First-principles data

Bi3NbO7 (space group P21, #4)
functional: HSE06 hybrid DFT
total magnetic moment per atom: 0.0 μ_B/atom